DFT results

PET-MAD (a learned potential that was trained on r2SCAN), at its own relaxed structure and not DFT's gives karrooite (MgTi2O5) (Cmcm) a cell volume V of 364.2 Å³, a number of formula units Z of 4 and a volume per atom of 11.38 Å³. optPBE-vdW predicts that γ′-U₂Mo has a cell volume V (6 atoms) of 116.4 Å³ and a volume per atom of 19.39 Å³. HSE06 predicts that orthorhombic Sn₃Pb₂S₂Se₃ (#44) has a cell volume V (Z = 2) of 547.9 Å³. r²SCAN predicts that orthorhombic CrAu₁₄Sb (#38) has a cell volume V of 571.2 Å³ and a number of atoms in the cell of 32. r²SCAN predicts that BiBO3 (P21/c) has a cell volume V (Z = 4) of 262.6 Å³ and a volume per atom of 13.13 Å³. PBEsol predicts that orthorhombic Ti₂Ir₇ (#69) has a cell volume V of 539.2 Å³ and a number of formula units Z of 4. vdW-DF3-opt2 gives rhombohedral Hf₂TiS₃Se₃ (#146) a cell volume V (hexagonal axes, Z = 3) of 603.0 Å³. r²SCAN gives orthorhombic TiGeTe₄ (#18) a cell volume V of 344.2 Å³, a number of formula units Z of 2 and a volume per atom of 28.68 Å³. OFR2 predicts that Ta3Ni (Pm-3n) has a cell volume V of 128.5 Å³, a number of atoms in the cell of 8 and a volume per atom of 16.07 Å³. MACE-MPA-0 (machine-learned potential) gives tetragonal RhCo₃Ni₂Ga₆ (#139) a cell volume V of 301.0 Å³, a number of formula units Z of 2 and a volume per atom of 12.54 Å³. r2SCAN+rVV10 gives tetragonal NaMnAs (#129) a cell volume V (6 atoms) of 121.0 Å³. PBEsol predicts that orthorhombic Ti₄NbN₅ (#71) has a cell volume V (20 atoms) of 191.2 Å³. vdW-DF2 gives hexagonal ScAgGa (#187) a cell volume V of 60.52 Å³ and a number of formula units Z of 1. PET-OMat-S (machine-learned potential) predicts that tetragonal HfZr₃CN₃ (#99) has a cell volume V (Z = 1) of 98.05 Å³. N12 gives RbKNaTaSe4 (I-4) a cell volume V of 549.9 Å³ and a number of atoms in the cell of 16. r²SCAN predicts that PdAs (P63/mmc) has a cell volume V (Z = 2) of 69.68 Å³ and a volume per atom of 17.42 Å³. r²SCAN gives rhombohedral Sc₂InAl₂N₅ (#166) a cell volume V (hexagonal axes, 30 atoms) of 312.3 Å³. r2SCAN+rVV10 predicts that bixbyite indium oxide (#206) has a cell volume V of 1039 Å³ and a number of atoms in the cell of 80. SevenNet-l3i5 (machine-learned potential) predicts that CuCdInS3 (Cm) has a cell volume V (12 atoms) of 278.9 Å³. PBE gives rhombohedral potassium bismuthate (KBiO₃) (#148) a cell volume V (hexagonal axes) of 540.6 Å³, a number of formula units Z of 6 and a volume per atom of 18.02 Å³. r²SCAN gives antiperovskite Cr₃PtN a cell volume V of 55.19 Å³, a number of formula units Z of 1 and a volume per atom of 11.04 Å³. r2SCAN+rVV10 gives cuprite cuprous oxide a cell volume V of 75.65 Å³ and a number of atoms in the cell of 6. LDA gives rhombohedral zirconium ditelluride (ZrTe₂) (#166) a cell volume V (hexagonal axes, 18 atoms) of 525.0 Å³. PBEsol predicts that IrSb2 (Fm-3m) has a cell volume V of 264.6 Å³ and a number of atoms in the cell of 12.